Simulation summary

GGA-PBEsol gives Mo2VSi6 (C222) a lowest optical phonon at the zone centre (negative if imaginary) of 183.4 cm⁻¹, an electron-phonon coupling constant λ of 0.199 and an electrons' mean free path at 300 K of 8.806 nm.